DFT results

According to r²SCAN, orthorhombic Sc6Rh5 in Immm, orthorhombic has a unscreened plasma energy of free electrons of 3.71 eV, a least unscreened plasma energy over polarisations of 3.43 eV, a lowest plasmon of 11.15 eV, a plasmonic quality −ε1/ε2 at 633 nm of 0.33, a sunlight absorbed by an opaque piece of 43 % and a daylight through a 10 nm film of 41 %.